DFT results

intermetallic HfTi12Sn3 (Pmmm) by r2SCAN => volume 18 Å³ per atom
intermetallic Ni2Rh4IrPt (P4/mmm) by r2SCAN => mean Bader basin volume (Ni) 10.1 Å³, mean Bader basin volume (Rh) 13.7 Å³, mean Bader basin volume (Ir) 15.4 Å³, mean Bader basin volume (Pt) 16.3 Å³
Y2FeGaC (P4/mmm) by r2SCAN => interband ε2 (0.5 eV) 56, interband ε2 (0.75 eV) 30, interband ε2 (1 eV) 27, interband ε2 (1.25 eV) 16, interband ε2 (1.5 eV) 13, interband ε2 (2 eV) 19
IrZnGe2 (Cmcm) by r2SCAN => mean interband ε2 from 800 to 2500 nm 20